First-principles data

At the r2SCAN level, an electron trapped by its own lattice distortion in silver zinc fluoride Ag2Zn3F8 (C2/m, monoclinic) (remark: no self-trapped carrier was found) shows a polaron binding energy of 0.00 eV.
According to r2SCAN+rVV10, an electron trapped by its own lattice distortion in ScSiTe3 (P-31m, trigonal) (remark: no self-trapped carrier was found) has a polaron binding energy of 0.00 eV.